{"compound": "lanthanum tritelluride (LaTe₃)", "space_group": "Cmcm", "method": "r2SCAN+rVV10", "unit cell volume (16 atoms) [Å³]": 517.3}